Calculated properties

| compound | symmetry | method | remark | highest-frequency Γ mode without LO–TO splitting [cm-1] |
|---|---|---|---|---|
| ZrPtGe | F-43m | GGA-PBEsol | without LO-TO splitting | 213 |